Crystal & Symmetry & Method & Result \\
\hline
Ga$_{16}$W$_2$O$_{24}$Se$_3$S & Pm & HSE06+D3 & ΔE vs. competing phases 38 meV/atom \\
SrRh6GeAs3 & P-6m2 & r2SCAN meta-GGA & absorption cross section per unit volume of a small sphere in water from 400 to 700 nm 13 μm²/μm³; absorption cross section per unit volume of a small sphere in water from 700 to 1350 nm 4.6 μm²/μm³ \\